crystal	symmetry	functional	calculated onset above band gap [eV]	onset of direct absorption at 10 per μm [eV]	direct absorption at 589 nm [per μm]	efficiency of an ideal solar cell 0.5 μm thick by direct absorption [%]
KP	P2₁2₁2₁	r2SCAN+rVV10 shifted to the HSE06 gap	0.01	2.38	4.4	26.0